DFT results

- layered antiperovskite I$_2$Na$_4$O, p-type transport: HSE06 + spin-orbit coupling highest power factor normalised by the relaxation time at 300 K 8.4 ×10¹⁰ W/(m K² s), highest power factor normalised by the relaxation time at 600 K 17 ×10¹⁰ W/(m K² s), highest power factor normalised by the relaxation time at 900 K 18 ×10¹⁰ W/(m K² s)
- Hg$_3$MgSr$_2$ (Cm): HSE06 near-Fermi-level density of states (DOS, window half-width ≈ 0.2 eV) 0.562 states/eV per atom
- GeS$_4$Sn (I-4), +4.5% (100) biaxial strain, out-of-plane dimension fixed: HSE06 calculated energy gap 3.24 eV
- F$_6$InMoTl$_2$ (Pmmn): r2SCAN+U in-plane hole effective mass 2.5 m_0, DOS effective mass m*$_{DOS}$ (holes) 2.3 m_0, effective valence band density of states (300 K) 8.7e+19 cm^-3, splitting between the top valence band and the next same-spin band 0.00 eV, splitting between the highest spin-up and highest spin-down valence states 0.30 eV
- La2CoNiO6 (R-3), +2.4% shear strain between [11-20] and [1-100]: PBEsol (remark: doubtful) wavenumber of the lowest-lying optical phonon at the Brillouin zone centre (negative if imaginary) 24.61 1/cm
- BaMgNSrZn (Pmm2), m/n superlattice, m = 2, n = 2: PET-MAD-S 1.6 (machine-learned potential) V/N 25.9 Å^3/atom
- C$_3$H$_6$KO$_7$P (P2$_1$2$_1$2$_1$): HSE06 calculated E$_g$^dir 6.71 eV, calculated fundamental gap including spin–orbit effects 6.71 eV
- F$_6$In$_2$Si(013) slab (Fmmm), top layer In, then F, F and SiF$_2$, from the bulk band edges: r2SCAN+rVV10 CBM depth below vacuum 3.13 eV